First-principles data

At the r2SCAN meta-GGA level, the yttrium aluminum germanide Y₃Al₄Ge₂ (P6̄2m, hexagonal) shows a bulk modulus of 84 GPa.